First-principles data

[r2SCAN+rVV10] SbF5 [C2/c, monoclinic]: mean Bader atomic volume of antimony = 8.5 Å3, mean Bader atomic volume of fluorine = 14.9 Å3
[r2SCAN+D4] Ta [Im-3m]: ΔH_f = 0.0 eV atom⁻¹
[r2SCAN meta-GGA] La3WN5 (lanthanum tungsten nitride) [I4/mcm, tetragonal]: zz component of the W electric-field-gradient tensor in its principal axis system = -5.43 ×10²¹ V/m², quadrupole asymmetry parameter for tungsten = 0.00
[r2SCAN meta-GGA] CdBeSe2 [Cm]: shortest Be–Se bond length = 2.22 Å, shortest Cd–Se bond length = 2.62 Å
[r2SCAN+rVV10] cubic CsPbBr3(110) on top of rhombohedral B6P(10-11): separation work = 1.24 J/m², minimum atom–atom distance between film and substrate = 2.04 Å, interface dipole (ID) = -1.82 eV
[PBEsol0] LaScIn2O6 (lanthanum scandium indium oxide) [R-3, rhombohedral], under uniaxial strain of +1.6% in the [11-20] direction: calculated E_g^dir = 5.078 eV
[r2SCAN meta-GGA] TiFePt2 intermetallic [P4/mmm, tetragonal], (101) facet: surface energy σ = 2.4 J/m²
[HSE06 hybrid DFT] cubic In2O3, Mg-Mg pair (MgIn–MgIn) (remark: shallow levels aren't counted): minimum stable defect charge q = -2 e
[r2SCAN meta-GGA] Ni3Ir intermetallic [Pmm2, orthorhombic]: Ni 3d PDOS per atom integrated over occupied states = 8.8, centre of gravity of the occupied Ni 3d states with respect to the Fermi energy = -2.25 eV, Ir 5d PDOS per atom integrated over occupied states = 8.0, centre of gravity of the occupied Ir 5d states with respect to the Fermi energy = -3.78 eV
[HSE06 hybrid DFT] K2CuVCl6 (potassium copper vanadium chloride) [C2, monoclinic]: calculated minimum direct band gap = 2.01 eV
[r2SCAN+U] V6O13 (vanadium oxide) [Fmmm, orthorhombic]: compression modulus = 181 GPa
[r2SCAN with HSE06 band edges] kesterite Cu2ZnGeS4 [I-4, tetragonal], F-on-S substitution (FS), in the growth limit that most favours this defect (remark: further charges may be stable): defect formation enthalpy with the Fermi energy at midgap = 1.42 eV
[r2SCAN+U] Ba2MnUO6 (barium manganese uranium oxide) [Fm-3m, cubic], (100) facet, terminated by a half layer of Ba2O2 over MnUO4: site-projected magnetic moment of the outermost Mn atoms = 3.99 μ_B
[r2SCAN meta-GGA] Sr2PdZnN [P21/m]: wavelength of the dip in R(λ) = 620 nm, reflectance at the dip = 34 %
[r2SCAN with HSE06 band edges] ordered ZnSe0.5S0.5 [P3m1, trigonal], Gd-on-Zn substitution (GdZn), 1a (0, 0, 0) (remark: 4f levels left out): (+1/0) defect level above the top of the valence band = 2.63 eV, (+1/0) defect level below the bottom of the conduction band = 0.03 eV
[GAM] InAlGa2P3Sb [Pm]: V/N = 24 Å^3/atom